Computed values

## ThSnSe3 (Pnma), indium-for-tin substitution
r²SCAN+rVV10, against HSE06's band edges results
energy of the defect's acceptor level (E_VBM = 0): 0.91 eV
deepest defect level measured from the nearest band edge: 0.91 eV